| Compound | Symmetry | System | Method | Remark | Result | experiment |
|---|---|---|---|---|---|---|
| Ir5Y2B2 | R-3m | - | DFT (r2SCAN) | - | DOS at E_F with SOC 0.33 per eV per atom; E_coh with spin-orbit coupling 6.64 eV/atom | - |
| Sc5La3 | Cmmm | - | DFT (r2SCAN) | - | atomic volume 29 A^3/atom | - |
| CdPd4Si3 | Pmn21 | (210) facet | DFT (r2SCAN) | - | vacuum work function 4.3 eV | - |
| Sn3Cs2Sb2S10 | P21/c | - | hybrid DFT (HSE06) | - | calculated minimum direct band gap 2.71 eV; calculated E_g (with SOC) 2.62 eV; calculated spin-orbit-corrected direct band-gap energy 2.70 eV | Sn3Cs2Sb2S10 (monoclinic): band gap = 2.34 eV |
| SnMnF4 | P-1 | - | hybrid DFT (HSE06) | - | calculated minimum direct band gap 4.29 eV; calculated E_g (with SOC) 4.27 eV | - |
| HgMg2Te3 | Imm2 | temperature: 600, bands: hse06, carriers: holes, doping: 19 | strained cells' levels (r²SCAN, without spin-orbit coupling) | - | hole deformation potential 2.0 eV | - |
| RbCrSe2 | R-3m | spins parallel | optPBE-vdW | - | net magnetization 0.8 μB per atom | - |
| Pd5ScAs | P4/mmm | Si-on-As substitution (Si(As)), 1 out of 4 | DFT (LDA) | doubtful: it includes the strain energy of another functional's geometry | energy of substitution -1.0 eV | - |
| NiScSi3 | Cmmm | - | DFT (r2SCAN) | - | size of the Ni NMR quadrupolar coupling C_Q 7.00 MHz; Ni NQR frequency ν_NQR (highest line) 3.50 MHz | - |
| Zn4Ca2Ba | Immm | - | DFT (r2SCAN) | - | (ρλ)_max (worst transport axis) 21.9 ×10⁻¹⁶ Ω m² | - |
| Ru2Sm3Ge2 | Pbcm | - | DFT (r2SCAN) | - | unscreened free-electron (Drude) plasma energy 1.92 eV; minimum unscreened plasma energy over polarizations 1.28 eV; lowest plasmon energy 14.69 eV; solar absorptance at zero transmittance 43 %; visible transmittance T_vis at a film thickness of 10 nm 22 %; hyperbolic bandwidth 0.00 eV | - |
| Y3ScGeBiTe2 | Pm | - | HSE03 | - | atomic volume 28 A^3/atom | - |